With r2SCAN meta-GGA, we obtain for tetragonal intermetallic CaYSn6 [P4/mmm, No. 123] a states at the Fermi level per eV per atom of its element (Ca 3d) of 0.20, a states at the Fermi level per eV per atom of its element (Y 4d) of 0.47, a states at the Fermi level per eV per atom of its element (Sn 5s) of 0.068 and a states at the Fermi level per eV per atom of its element (Sn 5p) of 0.32.
With r2SCAN meta-GGA, we obtain for the (001) facet of orthorhombic intermetallic La5Ni2Al3 [Cmcm, No. 63] (top layer Ni, then La2Al2 and, on the other side, top layer La3Al, then Ni) a mean surface energy of 1.01 J/m² and a mean tensile surface stress averaged over directions of 0.7 N/m.
With r2SCAN with HSE06 band edges, we obtain for Ti on Nb's site in Ca4Nb2O9 [P21/c] (site 4e at 0.33 0.51 0.16) a transition level above valence band (+2/+1) of 0.94 eV, a transition level below conduction band (+2/+1) of 4.01 eV, a transition level above valence band (+1/-1) of 1.29 eV and a transition level below conduction band (+1/-1) of 3.66 eV.
Calculations on tetragonal intermetallic MgCu5In2 [P4/mmm, No. 123] with r2SCAN meta-GGA yield a bulk modulus of 106 GPa.
With r2SCAN meta-GGA, we obtain for tetragonal intermetallic Sr2PdAu3Al4 [P-4m2, No. 115] an interband ε2 (0.5 eV) of 71, an interband ε2 (0.75 eV) of 63, an interband ε2 (1 eV) of 46, an interband ε2 (1.25 eV) of 25, an interband ε2 (1.5 eV) of 18 and an interband ε2 (2 eV) of 15.
Calculations on tetragonal zirconium sulfide ZrS [I41md, No. 109] with GFN1-xTB (tight binding) yield a lowest optical phonon at the zone centre (negative if imaginary) of 85.54 cm⁻¹.
Calculations on sulvanite-type Cu3TaSe4 [P-43m] with r2SCAN meta-GGA yield a rms displacement along one axis at 0 K (Cu) of 0.050 Å, a rms displacement along one axis at 0 K (Ta) of 0.030 Å and a rms displacement along one axis at 0 K (Se) of 0.042 Å.
With r2SCAN meta-GGA, we obtain for orthorhombic cesium cobalt sulfide Cs2Co3S4 [Ibam, No. 72] (temperature: 300 K) a lattice thermal conductivity within one 100 nm grain (a) of 2.1 W/(m K), a lattice thermal conductivity within one 100 nm grain (b) of 2.0 W/(m K) and a lattice thermal conductivity within one 100 nm grain (c) of 0.86 W/(m K).
With PET-OMAD-S (machine-learned potential), we obtain for tetragonal ordered Ge0.5Si0.5O2 [I41md, No. 109] (-1.5% biaxial strain parallel to (001)) a volume of 8.4 Å³ per atom.
Calculations on rhombohedral potassium calcium mercury chloride K2CaHgCl6 [R3, No. 146] with r2SCAN+rVV10 shifted to the HSE06 gap yield a refractive index at 589 nm (across c) of 1.76 and a refractive index at 589 nm (along c) of 1.74.
Calculations on lithium(110)/titanium aluminum carbide 312 (0001) with r2SCAN+rVV10 yield a work of separation of 2.01 J/m², a shortest distance across of 2.79 Å and a contact potential of -1.58 eV.
Calculations on Ni2PdPt3 [P4/mmm] with r2SCAN meta-GGA yield a reflectance (450 nm) of 66 %, a reflectance (550 nm) of 68 %, a reflectance (633 nm) of 72 % and a reflectance (650 nm) of 73 %.
Calculations on double perovskite MoErSr2O6 with HSE06 hybrid DFT (remark: 4f levels left out) yield a calculated band gap of 1.22 eV.
Calculations on tetragonal lanthanum magnesium iridium germanide La2MgIr4Ge3 [P-4m2, No. 115] with r2SCAN meta-GGA yield a shear modulus of 43.4 GPa, a Young's modulus of 118 GPa, a Poisson ratio of 0.37, a density of 11.3 g/cm³, a hydrostatic bulk modulus of 147 GPa and a universal anisotropy index of 0.41.
Calculations on CsAgScCl6 [C2] with r2SCAN+rVV10 yield a mean Bader charge (Cs) of 0.90 e, a mean Bader charge (Ag) of 0.86 e, a mean Bader charge (Sc) of 2.02 e and a mean Bader charge (Cl) of -0.63 e.
Calculations on ZrNb2Mo [Immm] with r2SCAN meta-GGA yield an elastic constant (C11) of 250 GPa, an elastic constant (C12) of 122 GPa, an elastic constant (C13) of 111 GPa, an elastic constant (C22) of 207 GPa, an elastic constant (C23) of 134 GPa and an elastic constant (C33) of 247 GPa.
With r2SCAN meta-GGA, we obtain for tetragonal Na2H2S [I4/mmm, No. 139] a mean Bader charge (Na) of 0.84 e, a mean Bader charge (H) of -0.05 e and a mean Bader charge (S) of -1.59 e.
Calculations on orthorhombic intermetallic Ti3WPd2 [Cmmm, No. 65] (under an applied pressure of 1.5 GPa) with SG4 yield a calculated band gap of 0.00 eV.
With DFT (PBEsol), we obtain for cubic BiBa2AsO6 [Fm-3m, No. 225] a density of 7.566 g/cm³, a mean distance to the nearest neighbour of 2.128 Å, a lattice constant a of 8.314 Å and a mean distance from the As site to its 6 nearest neighbours of 1.871 Å.
With r2SCAN meta-GGA, we obtain for CrNi7As2Te2 [I4/mmm] a calculated band gap with spin-orbit coupling of 0.00 eV.
Calculations on rhombohedral ordered MgZr0.5Ti0.5O3 [R3, No. 146] with r2SCAN meta-GGA yield a volume of 10.8 Å³ per atom.
With HSE06 hybrid DFT, we obtain for RuS2 [Pnnm] a calculated smallest direct gap of 2.781 eV. When RuS2 (Pa-3) is measured, the smallest direct gap is 1.85 eV.
With HSE06 hybrid DFT, we obtain for the In_Cd defect in orthorhombic cadmium beryllium oxide Cd2BeO3 [Cmc21, No. 36] (remark: further charges may be stable) a transition level above valence band (+1/0) of 2.12 eV and a transition level below conduction band (+1/0) of 0.03 eV.
With r2SCAN+rVV10, we obtain for monoclinic La6Sb3AsP2 [C2/m, No. 12] a states at the Fermi level of 0.072 per eV per atom.